BCT-ZnO by PBEsol => cell volume 99.27 Å³, number of atoms in the cell 8
CaCu4Sn (space group F-43m, cubic) by mBEEF => cell volume 374.4 Å³, number of atoms in the cell 24, volume per atom 15.60 Å³
cubic pyrochlore Cd2Re2O7 by PET-OMat-S (machine-learned potential) => cell volume (88 atoms) 1117 Å³
L10 PtV by LAK => cell volume 28.80 Å³, number of atoms in the cell 2
Al3GaAs4 (space group P-43m, cubic) by PBEsol => cell volume 183.0 Å³, number of formula units Z 1
Sn6As2Te3Se (space group C2/m) by r2SCAN+rVV10 => cell volume (24 atoms) 665.5 Å³
PdSb2 (space group Pnnm, orthorhombic) by HSE06 => cell volume 141.1 Å³, number of atoms in the cell 6, volume per atom 23.51 Å³
Sb3O4Cl (space group P2/c, monoclinic) by r2SCAN => cell volume 293.6 Å³, number of atoms in the cell 16
CdHgZn2S4 (space group Pm, monoclinic) by LDA => cell volume 171.8 Å³, number of formula units Z 1
tetragonal WSi2 (space group I4/mmm) by MACE-MPA-0 (a learned potential that was trained on PBE), at its own relaxed structure and not DFT's => cell volume (Z = 2) 81.06 Å³, volume per atom 13.51 Å³
NiAgSe3 (space group C2/m, monoclinic) by r2SCAN => cell volume 400.6 Å³, number of atoms in the cell 20
MgCd3Te4 (space group P-43m) by HSE06 => cell volume 279.0 Å³, number of formula units Z 1
Co2SiO4 (space group Pmn21, orthorhombic) by r2SCAN+U => cell volume (14 atoms) 179.1 Å³, volume per atom 12.79 Å³
Zr2N (space group P42/mnm, tetragonal) by PBEsol => cell volume 94.36 Å³, number of formula units Z 2
WMo3S3Se5 (space group P3m1, trigonal) by GFN1-xTB (tight binding) (remark: doubtful: it relaxed to a cell whose proportions differ from the given one's by over 8%) => cell volume 225.9 Å³, number of atoms in the cell 12
Y2RuO5 (space group P42/m, tetragonal) by r2SCAN => cell volume (32 atoms) 427.2 Å³, volume per atom 13.35 Å³
CrAsTe3 (space group R-3m, rhombohedral) by r2SCAN+rVV10 => cell volume (hexagonal axes, Z = 6) 811.2 Å³
Mg2Pd5ZnB2 (space group P4/mbm) by r2SCAN => cell volume 268.2 Å³, number of atoms in the cell 20
FeTi2Si2 (space group Immm, orthorhombic) by PBEsol => cell volume (10 atoms) 135.3 Å³
SnTaS3 (space group P1, triclinic) by r2SCAN+rVV10 => cell volume 1567 Å³, number of atoms in the cell 75
Li2Co3SbO8 (space group R-3m, rhombohedral) by vdW-DF-cx => cell volume (hexagonal axes) 420.3 Å³, number of formula units Z 3
CsRbAu2 (space group Fm-3m) by r2SCAN => cell volume 589.9 Å³, number of formula units Z 4, volume per atom 36.87 Å³
Ni3Si (space group Pm-3m, cubic) by SevenNet-0 (machine-learned potential) => cell volume 42.72 Å³, number of atoms in the cell 4
LuAu3 (space group Pmmn, orthorhombic) by HSE06 => cell volume (Z = 2) 153.8 Å³